First-principles data

According to DFT (r2SCAN), Ca4IrO6 in R-3c, No. 167 has a TDDFT absorption depth at 30.4 nm of 11.1 nm, a TDDFT absorption depth at 58.4 nm of 9.8 nm, a TD-DFT reflectivity R at λ = 30.4 nm of 4.3 % and a TD-DFT reflectivity R at λ = 58.4 nm of 5.2 %.